Computed values

We ran r2SCAN on Y2AuSn3 [Fmmm] and found that its interband ε2 (3 eV) is 14 and its interband ε2 (5 eV) is 7.1. We ran r2SCAN on rhombohedral ZnCdTeS [R3m] and found that its net magnetic moment is 0.00 μB per atom. When monoclinic LiVHP2O8 [P2_1] is calculated with r2SCAN+U, the hole mass (at 13° from c) is 6.6 m_e, the hole mass (along b) is 6.7 m_e and the hole mass (at 13° from the normal to the bc plane) is 16 m_e. We ran r2SCAN on LaPtO3 [P21/m] and found that its states at Fermi level with spin-orbit coupling is 0.37 per eV per atom and its cohesive energy with spin-orbit coupling is 5.65 eV/atom. When O vacancy in BaY2Si2O7F2 [P-1] (site 2i at 0.29 0.55 0.64, in the growth that favours it most) is calculated with r2SCAN with HSE06 band edges (remark: further charges may be stable), the formation energy with Fermi level in mid gap is 1.37 eV. We ran r2SCAN+U on rhombohedral BaMnSe2O8 [R-3] (for T = 300 K) and found that its lattice thermal conductivity (a) is 2.0 W/(m K), its lattice thermal conductivity (b) is 2.0 W/(m K) and its lattice thermal conductivity (c) is 1.6 W/(m K). We ran r2SCAN+U+rVV10 on triclinic Cr2MgF12 [P-1] and found that its gap slope with pressure is -26.5 meV/GPa, its theoretical gap slope with log volume is 0.66 eV, its theoretical least direct gap slope with log volume is 0.85 eV, its log moment slope with log volume is -0.01 and its hydrostatic bulk modulus is 24.9 GPa. We ran r2SCAN on orthorhombic CuCo2La4 [Cmcm] and found that its colour CIELAB (L*) is 83, its colour CIELAB (a*) is 1, its colour CIELAB (b*) is 1 and its colour CIELAB (C*) is 2. We ran r2SCAN on monoclinic BiCaNaO3 [C2/c] and found that its theoretical band gap is 2.56 eV. We ran r2SCAN+rVV10 on triclinic NiY6Br10 [P-1] and found that its energy above hull is 0.0 meV/atom, its cohesive energy is 4.49 eV/atom and its density is 4.50 g/cm³. When LaCr2Si2C [P4/mmm] is calculated with r2SCAN, the mean Bader charge (La) is 1.48 e, the mean Bader charge (Cr) is 0.80 e, the mean Bader charge (Si) is -0.82 e and the mean Bader charge (C) is -1.45 e. We ran r2SCAN shifted to the HSE06 gap on tetragonal Ga2FeSe4 [I-4] and found that its refractive index at 589 nm (across c) is 2.55 and its refractive index at 589 nm (along c) is 2.53. When orthorhombic W3ScB4 [Pmm2] is calculated with r2SCAN, the reflectance (450 nm) is 50 %, the reflectance (550 nm) is 55 %, the reflectance (633 nm) is 59 % and the reflectance (650 nm) is 58 %. We ran r2SCAN on tetragonal RhLaAs [I4_1md] and found that its absorption of a small sphere in water (400 to 700 nm) is 18 μm²/μm³ and its absorption of a small sphere in water (700 to 1350 nm) is 5.3 μm²/μm³. When hexagonal CuMgGd [P-62m] is calculated with r2SCAN, the plasma frequency is 3.13 eV, the rms Fermi velocity is 3.28 ×10⁵ m/s, the resistivity times mean free path is 18.0 ×10⁻¹⁶ Ω m², the lowest plasma frequency is 2.39 eV, the highest plasma frequency is 4.24 eV and the resistivity times mean free path along best axis is 10.5 ×10⁻¹⁶ Ω m². We ran r2SCAN on orthorhombic SnInAgSc [Pmmm] and found that its plasma frequency is 5.38 eV, its rms Fermi velocity is 8.55 ×10⁵ m/s, its resistivity times mean free path is 15.1 ×10⁻¹⁶ Ω m², its lowest plasma frequency is 4.95 eV, its highest plasma frequency is 5.71 eV and its resistivity times mean free path along best axis is 12.6 ×10⁻¹⁶ Ω m².